Mg₂PtBi in P4/mmm, no. 123 was studied in DFT-r2SCAN, where its Im ε_inter at ħω = 0.5 eV equals 89, its Im ε_inter at ħω = 0.75 eV equals 61, its Im ε_inter at ħω = 1 eV equals 21, its Im ε_inter at ħω = 1.25 eV equals 18, its Im ε_inter at ħω = 1.5 eV equals 13 and its Im ε_inter at ħω = 2 eV equals 12.
PbGe₃Br₈ in R-3m, no. 166 was studied in r2SCAN+rVV10, where its hull distance equals 33 meV atom⁻¹, its E_coh equals 2.91 eV atom⁻¹, its ρ_calc equals 4.78 g/cc and its E_form (SOC) equals -0.627 eV atom⁻¹.
K₃ReO₄ in I-42m, no. 121 was studied in DFT-r2SCAN, where its hole effective mass in the ab plane equals 17 m₀ and its hole effective mass along the c axis equals 6.7 m₀.
Within DFT-r2SCAN, VP4 in C2/m is found to have a ΔEf of -0.39 eV atom⁻¹.